Calculated properties

In2ScYN4 (space group I-4m2, no. 119) was studied in DFT (LDA), where its conventional cell volume (16 atoms) equals 198.1 Å³. Within r2SCAN+U, Ni2Li6O7 (space group P-1, no. 2) is found to have a conventional cell volume of 125.5 Å³ and a number of formula units Z of 1. Within MACE-MPA-0 (machine-learned potential), Pb4As2O (space group I4/mmm, no. 139) is found to have a conventional cell volume (Z = 2) of 370.5 Å³. Within PET-OMat-S (machine-learned potential), MoMnN (space group C2/c) is found to have a conventional cell volume (12 atoms) of 132.4 Å³. Within DFT-PBEsol, Ta2W (space group P-3m1, no. 164) is found to have a conventional cell volume (Z = 1) of 50.62 Å³. Within DFT-PBEsol, AlNiMg2 (space group P63/mmc, no. 194) is found to have a conventional cell volume of 131.9 Å³ and a number of atoms in the cell of 8. Within BEEF-vdW, Cs2TeI6 (space group Fm-3m, no. 225) is found to have a conventional cell volume of 1838 Å³ and a number of atoms in the cell of 36. Within DFT-HSE06, AlScAgLiSe4 (space group Ama2, no. 40) is found to have a conventional cell volume (Z = 4) of 822.2 Å³. Within PET-OMAD-S (machine-learned potential), Cu2VZrGe4 (space group P4mm, no. 99) is found to have a conventional cell volume (8 atoms) of 119.1 Å³ and a volume per atom of 14.89 Å³. Within DFT-r2SCAN, V2Hf (space group I41/amd, no. 141) is found to have a conventional cell volume of 201.1 Å³ and a number of atoms in the cell of 12. Within r2SCAN+rVV10, Pb4H6Cl10Si4 (space group P-1, no. 2) is found to have a conventional cell volume of 604.4 Å³ and a number of formula units Z of 1. K2HSI (space group P21/m, no. 11) was studied in DFT (LDA), where its conventional cell volume equals 277.4 Å³, its number of formula units Z equals 2 and its volume per atom equals 27.74 Å³. Al3PBiSb (space group P3m1, no. 156) was studied in PBE0, where its conventional cell volume equals 322.4 Å³ and its number of formula units Z equals 2. Within revPBE0, TcCsRb2O4 (space group I-4, no. 82) is found to have a conventional cell volume of 385.3 Å³ and a number of atoms in the cell of 16. Bi2Ti2Na2O (space group I4/mmm, no. 139) was studied in DFT-r2SCAN, where its conventional cell volume (14 atoms) equals 298.8 Å³. Within DFT-r2SCAN, Cd3Mg2S2Te3 (space group Imm2, no. 44) is found to have a conventional cell volume of 602.7 Å³ and a number of formula units Z of 2. Within DFT-r2SCAN, NiCaF6 (space group R-3, no. 148) is found to have a conventional cell volume (hexagonal axes, Z = 3) of 306.6 Å³. Within DFT-r2SCAN, Fe5Mn3 (space group Cmmm, no. 65) is found to have a conventional cell volume (Z = 2) of 197.4 Å³. FeScSi2 (space group Cmce, no. 64) was studied in DFT-r2SCAN, where its conventional cell volume (96 atoms) equals 1351 Å³. ZnBa2Ge (space group Amm2, no. 38) was studied in PBEsol+D3(BJ), where its conventional cell volume (8 atoms) equals 245.0 Å³. ZrMgLa2O6 (space group P21/c, no. 14) was studied in r2SCAN+U, where its conventional cell volume (Z = 2) equals 265.2 Å³ and its volume per atom equals 13.26 Å³. KHCO3 (space group P1) was studied in PBE0, where its conventional cell volume (Z = 1) equals 83.76 Å³ and its volume per atom equals 13.96 Å³. Within r2SCAN+U, UCaF6 (space group Amm2, no. 38) is found to have a conventional cell volume (16 atoms) of 200.6 Å³. NbLaBa2S6 (space group C2/m, no. 12) was studied in DFT-PBE, where its conventional cell volume (Z = 2) equals 549.1 Å³.